Q: What does r²SCAN give for tetragonal potassium tetraperoxotantalate (I-42m, #121)?
A: The energy above the hull (EAH) is 122 meV/atom, the cohesive energy is 4.34 eV/atom, the calculated density is 3.93 g/cm³ and the ΔE_f with SOC is -1.571 eV/atom.